At the r2SCAN+rVV10 level, C12H17BO4S (P-1) shows a mean Bader basin volume (C) of 8.9 Å³, a mean Bader basin volume (H) of 6.7 Å³, a mean Bader basin volume (B) of 2.2 Å³, a mean Bader basin volume (O) of 14.9 Å³ and a mean Bader basin volume (S) of 26.8 Å³.
According to r2SCAN, UBC (Cmcm) has a mean Bader basin volume (U) of 16.8 Å³, a mean Bader basin volume (B) of 7.7 Å³ and a mean Bader basin volume (C) of 11.9 Å³.
At the r2SCAN+rVV10 level, C11H19Cl2NO3RuS2 (P-1) shows a mean Bader basin volume (N) of 11.8 Å³, a mean Bader basin volume (H) of 6.1 Å³, a mean Bader basin volume (Ru) of 13.5 Å³, a mean Bader basin volume (C) of 10.4 Å³, a mean Bader basin volume (O) of 16.8 Å³ and a mean Bader basin volume (S) of 10.6 Å³.
According to r2SCAN+U, V4OF11 (P1) has a mean Bader basin volume (V) of 7.6 Å³, a mean Bader basin volume (O) of 14.8 Å³ and a mean Bader basin volume (F) of 14.1 Å³.
According to r2SCAN, PdAgSb4 (P21/c) has a mean Bader basin volume (Pd) of 20.0 Å³, a mean Bader basin volume (Ag) of 20.5 Å³ and a mean Bader basin volume (Sb) of 26.6 Å³.
At the r2SCAN level, TaMoIr6 (P4/mmm) shows a mean Bader basin volume (Ta) of 11.2 Å³, a mean Bader basin volume (Mo) of 11.6 Å³ and a mean Bader basin volume (Ir) of 15.7 Å³.
According to r2SCAN, Ti6RhGa (Amm2) has a mean Bader basin volume (Ti) of 13.4 Å³, a mean Bader basin volume (Rh) of 26.7 Å³ and a mean Bader basin volume (Ga) of 23.0 Å³.
According to r2SCAN, Co (P6/mmm) has a mean Bader basin volume (Co) of 10.8 Å³.